Calculated properties

ScGaAl₂O₆ (No. 146) / CHGNet 0.3.0 (machine-learned potential) / cell volume V (hexagonal axes) 294.6 Å³ / number of atoms in the cell 30
Pd₄Ag₂AlZn (No. 123) / DFT-HSE06 / cell volume V 121.4 Å³ / number of formula units Z 1
RbKPt4 (F-43m) / r2SCAN+rVV10 / cell volume 470.4 Å³ / number of formula units Z 4 / volume per atom 19.60 Å³
CaCu₂P (No. 119) / DFT (LDA) / volume of the unit cell (Z = 2) 137.1 Å³